Calculated properties

r2SCAN shifted to the HSE06 gap gives Ca4Bi2O9 [P21/c, No. 14] a theoretical absorption onset relative to the band gap of 0.12 eV, an energy at which direct absorption first reaches 10 per micrometre of 3.18 eV, a 589 nm absorption coefficient due to k-conserving transitions of 0.00 per μm and a maximum theoretical PV efficiency for a 0.5-micrometer-thick absorber (direct absorption only) of 10.0 %. r2SCAN+rVV10 predicts that MgAl2Te4 [R-3m, No. 166] has a density-of-states mass of conduction electrons of 1.4 m_e, an effective density of states in the conduction band at 300 K of 4.1e+19 cm^-3, an energy difference between the first and second conduction bands of 0.17 eV, a hole effective mass mh* of 1.7 m_e, a DOS effective mass m*_DOS (holes) of 5.8 m_e and an effective density of states in the valence band at 300 K of 3.5e+20 cm^-3. r2SCAN gives LiBa2Fe2N3 [C2/c] a F_vib(50 K) of 53 meV atom⁻¹, a F_vib(100 K) of 50 meV atom⁻¹, a F_vib(200 K) of 36 meV atom⁻¹, a F_vib(298 K) of 14 meV atom⁻¹, a F_vib(600 K) of -93 meV atom⁻¹ and a F_vib(1000 K) of -292 meV atom⁻¹. r2SCAN gives YNi4Ga6 [P-6m2, No. 187] an EFG Vzz (Y) of -4.63 ×10²¹ V/m² and an EFG asymmetry (Y) of 0.00.